Simulation summary

Within r2SCAN+D3(BJ), Nb substituting for Ti in TiAl2Cl8 (space group C2/c) (1 in 4) is found to have a net spin moment of the cell of 9 μB and a largest spin moment on one atom of 2.108 μB.
Within r2SCAN, MgAu2Zn (space group I-4m2) is found to have a formation energy of -0.41 eV per atom.
Within PBEsol, MgLa2PtO6 (space group #14) is found to have a transverse speed of sound in a polycrystal of 2.859 km/s and an elastic Debye temperature of 412.7 K.
Within r2SCAN+rVV10, Ba3La3ScTe8 (space group #166) is found to have a reflectance (450 nm) of 29 %, a reflectance (550 nm) of 21 %, a reflectance (633 nm) of 17 % and a reflectance (650 nm) of 16 %.
Within r2SCAN, Y4ZnN2S (space group #187) is found to have a mean interband ε2 from 800 to 2500 nm of 21.
Within r2SCAN, CuAsSe (space group #31) is found to have a net magnetic moment of 0.00 μB per atom.
Within r2SCAN+U, a random alloy of Ca0.9Sr0.1Ni4O8 (space group R-3m) is found to have a formation energy of -1.26 eV per atom.
Li on Mg's site in AgMg2GaTe4 (space group I-42m) (in the growth that favours it most) was studied in r2SCAN+rVV10 with HSE06 band edges (remark: further charges may be stable), where its formation energy with Fermi level in mid gap equals 0.06 eV.
Within r2SCAN, HfPt6Zn5 (space group #65) is found to have a states at the Fermi level per eV per atom of its element (Hf 5d) of 0.39, a states at the Fermi level per eV per atom of its element (Pt 5d) of 0.12 and a states at the Fermi level per eV per atom of its element (Zn 3d) of 0.006.
calcite-type InBO3 (space group #167) was studied in r2SCAN, where its mean Bader charge (In) equals 2.07 e, its mean Bader charge (B) equals 2.42 e and its mean Bader charge (O) equals -1.50 e.
Within r2SCAN+U, CaCr4(PO4)4 (space group #1) is found to have a bulk over shear modulus of 1.63, a longitudinal sound speed of 6.28 km/s, a transverse sound speed of 3.65 km/s, a mean sound speed of 4.05 km/s, a Debye temperature of 523 K and a minimum lattice thermal conductivity of 1.4 W/(m K).
Within r2SCAN, LaHfRh (space group P4/nmm) (remark: metallic, and in good metals electrons carry most of the heat) is found to have a bulk over shear modulus of 4.37, a longitudinal sound speed of 3.51 km/s, a transverse sound speed of 1.47 km/s, a mean sound speed of 1.66 km/s, a Debye temperature of 171 K and a minimum lattice thermal conductivity of 0.43 W/(m K).
Sc6Pt5 (space group Immm) was studied in r2SCAN, where its width of hyperbolic range equals 0.00 eV and its mean interband ε2 from 800 to 2500 nm equals 44.
Within r2SCAN, MgIn4 (space group #123) is found to have an elastic constant (C11) of 59.0 GPa, an elastic constant (C12) of 35.9 GPa, an elastic constant (C13) of 39.5 GPa, an elastic constant (C33) of 51.6 GPa, an elastic constant (C44) of 7.3 GPa and an elastic constant (C66) of 12.0 GPa.
La2Al3 (space group #64) was studied in r2SCAN, where its electrons per atom (filled shells, La 5d) equals 2.2, its band centre from the Fermi level (filled shells, La 5d) equals -1.55 eV, its electrons per atom (filled shells, La 4f) equals 0.1, its band centre from the Fermi level (filled shells, La 4f) equals -1.11 eV, its electrons per atom (filled shells, Al 3p) equals 2.2 and its band centre from the Fermi level (filled shells, Al 3p) equals -2.26 eV.
ordered Rb1.5Na0.5S (space group #115) was studied in PET-OMat-S (machine-learned potential), where its volume equals 36.4 Å³ per atom.
RbBS2 (space group #167) was studied in r2SCAN+rVV10, where its energy above hull equals 0.0 meV/atom, its cohesive energy equals 4.34 eV/atom and its density equals 2.51 g/cm³.
Rb2PbSe2O8 (space group #166) was studied in MACE-MPA-0 (machine-learned potential), where its bulk modulus equals 29 GPa.
R-3m Sb2Te3(0001) on Fm-3m MnS(100) was studied in r2SCAN+rVV10, where its work of separation equals 0.40 J/m², its shortest distance across equals 3.29 Å and its interface dipole equals -0.18 eV.
Within r2SCAN, the (110) surface plane of SrZn2F6 (space group #12) (F termination above F and Zn) is found to have a tensile surface stress averaged over directions of 0.7 N/m.
Within r2SCAN+rVV10, NbTe3 (space group #63) is found to have an energy of the cheapest swap of two unlike atoms of 3.78 eV.
Sc4PdNi2Cu (space group #166) (shear strain of +4.5% between the [0001] and [1-100] directions) was studied in PET-OMAD-S (machine-learned potential), where its energy relative to the unstrained cell equals 4.017 meV/atom and its shear stress equals 1.796 GPa.
Ta3O7F (space group #65) was studied in r2SCANh, where its electronic permittivity equals 4.41, its lowest optical vibration at Γ equals -155 cm⁻¹ and its highest vibration at Γ, with the longitudinal shift equals 1007 cm⁻¹.
Within r2SCAN+rVV10, V4S9Br4 (space group #129) (temp. 300 K) is found to have a lattice thermal conductivity (a) of 2.2 W/(m K), a lattice thermal conductivity (b) of 2.2 W/(m K) and a lattice thermal conductivity (c) of 0.61 W/(m K).
MgRh6SiP3 (space group #187) was studied in r2SCAN, where its wavelength (dip in reflectance) equals 460 nm and its reflectance (dip in reflectance) equals 45 %.
Within r2SCAN+DMFT at 600 K with a fixed double counting, paramagnetic, Y3Co3Ru (space group #63) is found to have a paramagnet's gap by DMFT of 0.0 eV, a mass enhancement by DMFT of 1.39, an electronic heat capacity coefficient γ by DMFT, per formula unit of 24.7 mJ/(mol K²), a largest instantaneous local moment along one axis by DMFT of 1.49 μB and a paramagnet's largest lasting local moment along one axis by DMFT of 0.33 μB.
Within r2SCAN+rVV10, C6H5AgN2O2S (space group #19) is found to have an electron mass within layers of 5.5 m_e, an electron density of states mass of 7.3 m_e, an effective density of conduction states at 300 K of 5e+20 per cm³, a distance to the next conduction band of 0.00 eV, a hole mass of 19 m_e and a hole mass within layers of 17 m_e.
Within DD-RSH-CAM, a Li(Be) center in wurtzite-derived BeSiN2 (remark: further charges may be stable) is found to have a transition level above valence band (0/-1) of 1.48 eV and a transition level below conduction band (0/-1) of 6.02 eV.
Within r2SCAN+U, RbPu4O12 (space group #2) is found to have a mean Bader charge (Rb) of 0.86 e, a mean Bader charge (Pu) of 2.70 e and a mean Bader charge (O) of -0.97 e.
Within r2SCAN, SrPt2In (space group #166) is found to have a formation energy of -0.79 eV per atom.
A Mg(La) center in SrLaAgSe2S (space group #63) (at the chemical potential limit most favorable to the defect) was studied in r2SCAN+rVV10 with HSE06 band edges (remark: further charges may be stable), where its formation energy with Fermi level at valence band top (charge 0) equals 1.62 eV and its formation energy with Fermi level at valence band top (charge -1) equals 1.94 eV.
Within r2SCAN, CdSb2O6 (space group #162) (temp. 600 K) is found to have a median free path (heat carriers) of 16 nm, a median speed (heat carriers) of 2.7 km/s and a median lifetime (heat carriers) of 6.2 ps.